First-principles data

r2SCAN gives tetragonal UAg₂O₄ (space group I4/mmm, #139) a volume of the conventional unit cell of 215.3 Å³ and a number of formula units Z of 2. PBEsol predicts that tetragonal Ag₃Mg₂Ba (space group P4/mmm, #123) has a volume of the conventional unit cell (6 atoms) of 129.6 Å³. MACE-MPA-0 (machine-learned potential) gives rhombohedral Fe₃MoGe₄ (space group R3, #146) a volume of the conventional unit cell (hexagonal axes, 24 atoms) of 325.5 Å³. PBEsol predicts that In4GaSb2As3 (space group Cm) has a volume of the conventional unit cell (20 atoms) of 589.3 Å³. r2SCAN+rVV10 gives orthorhombic AlTeI (space group Pnma, #62) a volume of the conventional unit cell (Z = 4) of 440.9 Å³. PBEsol gives tetragonal Lu₂NBi (space group P4/nmm, #129) a volume of the conventional unit cell of 169.7 Å³ and a number of atoms in the cell of 8. PBEsol gives monoclinic ordered Mg₀.₅Cd₀.₂₅Zn₀.₂₅S (space group Pm, #6) a volume of the conventional unit cell of 177.6 Å³ and a number of atoms in the cell of 8. r2SCAN predicts that trigonal MgSrS₂O₈ (space group P-3m1, #164) has a volume of the conventional unit cell (12 atoms) of 157.7 Å³ and a volume per atom of 13.15 Å³. PET-OMAD-S (machine-learned potential) gives cubic TiNbLaKO₆ (space group F-43m, #216) a volume of the conventional unit cell of 495.6 Å³, a number of formula units Z of 4 and a volume per atom of 12.39 Å³. r2SCAN gives orthorhombic Co₄La₃Si₄ (space group Immm, #71) a volume of the conventional unit cell of 403.0 Å³ and a number of atoms in the cell of 22. MS1 predicts that rhombohedral YSiO (space group R-3m, #166) has a volume of the conventional unit cell (hexagonal axes, 18 atoms) of 311.8 Å³ and a volume per atom of 17.32 Å³. r2SCAN gives monoclinic GaRbSe₂ (space group C2/c, #15) a volume of the conventional unit cell (16 atoms) of 517.3 Å³ and a volume per atom of 32.33 Å³. PBE predicts that monoclinic SnHfO₄ (space group P2₁/c, #14) has a volume of the conventional unit cell of 155.1 Å³, a number of formula units Z of 2 and a volume per atom of 12.92 Å³. r2SCAN gives monoclinic V₂CoSe₄ (space group C2/m, #12) a volume of the conventional unit cell of 264.5 Å³ and a number of atoms in the cell of 14. PBEsol predicts that orthorhombic MoTiGe (space group Pnma, #62) has a volume of the conventional unit cell of 185.3 Å³ and a number of formula units Z of 4. HSE06+D3 predicts that alpha-Sm has a volume of the conventional unit cell (hexagonal axes) of 288.5 Å³ and a number of atoms in the cell of 9.